InAlSe3 [Cmc21] by r2SCAN+rVV10 => abs(C$_Q$) for Al 4.34 MHz, position of the highest-frequency peak in the aluminum NQR spectrum 1.22 MHz
Cs$_6$K$_3$AlSb$_4$ [P6$_3$/mmc] by r2SCAN+rVV10 and r2SCAN => effective LO phonon energy ħω_LO 13 meV
Ti$_3$Mn$_2$Pt [P4/mmm] by r2SCAN => Fermi-level DOS projected onto Ti 3d orbitals (per eV per Ti atom) 0.18, Fermi-level DOS projected onto Mn 3d orbitals (per eV per Mn atom) 0.24, Fermi-level DOS projected onto Pt 5d orbitals (per eV per Pt atom) 0.17
Sr$_2$Mg(BO$_3$)$_2$ [C2/m] by r2SCAN => B rms displacement from equilibrium along a, ⟨u_a²⟩^(1/2), at 298 K 0.069 Å, rms displacement of B along the b axis at 298 K 0.068 Å, square root of the c-axis mean-square displacement (MSD) of B at 298 K 0.077 Å, O rms displacement from equilibrium along a, ⟨u_a²⟩^(1/2), at 298 K 0.078 Å, rms displacement of O along the b axis at 298 K 0.077 Å, square root of the c-axis mean-square displacement (MSD) of O at 298 K 0.103 Å
LaAuInGa [F$\bar{4}$3m] by r2SCAN => G 10.2 GPa, Young's modulus (Y) 29.2 GPa, Poisson's ratio ν 0.43, mass density 9.31 g cm⁻³, K 72.2 GPa, universal anisotropy 0.45
AgInSeS [Cc], (010) surface, ending in InSeS over Ag, from the bulk band edges by HSE06 => surface EA 4.9 eV
Ca$_4$P$_2$Te [I$\bar{4}$2d] by r2SCAN+rVV10 => electron effective mass m* 1.50 mₑ
BaSr4O5 [C2/m] by r2SCAN (remark: doubtful) => electron effective mass m* 0.53 mₑ
ZnBe$_3$Te$_4$ [P$\bar{4}$3m] by r2SCAN => ω$_{max}$ 498 1/cm, highest longitudinal-optic mode frequency at the Brillouin zone centre 498 1/cm, average phonon frequency ⟨ω⟩ 235 1/cm, equivalent Debye temperature for the first phonon frequency moment 450 K, largest gap in the phonon spectrum 169 1/cm, E$_{ZPE}$ 43.7 meV atom⁻¹
thenardite (Na2SO4) [Fddd] by r2SCAN => elastic tensor component C$_{44}$ 16.0 GPa, elastic tensor component C$_{55}$ 24.2 GPa, elastic tensor component C$_{66}$ 21.1 GPa
Y$_3$Ge$_5$ (001)/ThOSe (001) stack by r2SCAN+rVV10 => shortest film–substrate distance 2.96 Å, dipole potential step across the interface -0.49 eV
γ-palladium chloride by r2SCAN+rVV10 => elastic tensor component C$_{44}$ 13.8 GPa, elastic tensor component C$_{55}$ 17.8 GPa, elastic tensor component C$_{66}$ 13.2 GPa, elastic tensor component C$_{15}$ -5.4 GPa, elastic tensor component C$_{25}$ -0.5 GPa, elastic tensor component C$_{35}$ -29.7 GPa